{"compound": "Ca3InAl", "space_group": "Cmcm, no. 63", "method": "r2SCAN meta-GGA", "energy above the convex hull [meV atom⁻¹]": 89, "cohesive energy of the solid [eV atom⁻¹]": 2.77, "total DOS at the Fermi energy [per eV per atom]": 0.46, "band-structure Sommerfeld coefficient γ_band [mJ/(mol K²)]": 5.40, "volumetric mass density [g/cm^3]": 2.89}
{"compound": "La2Co4Ge3As", "space_group": "Amm2, no. 38", "system": "fixed La2Co4Sb3As cell", "method": "PBEsol+DMFT", "Sommerfeld coefficient γ [mJ/(mol K²)]": 69.17}
{"compound": "Sc2MnPtC", "space_group": "P4/mmm", "method": "r2SCAN meta-GGA", "energy above the convex hull [meV atom⁻¹]": 0.0, "cohesive energy of the solid [eV atom⁻¹]": 5.71, "total DOS at the Fermi energy [per eV per atom]": 0.33, "band-structure Sommerfeld coefficient γ_band [mJ/(mol K²)]": 3.90, "volumetric mass density [g/cm^3]": 7.58, "ΔEf with SOC [eV atom⁻¹]": -0.780}
{"compound": "Au2Sn", "space_group": "I4/mmm, no. 139", "method": "DFT (PBEsol)", "absolute entropy at 298.15 K [J/(mol K)]": 156.54}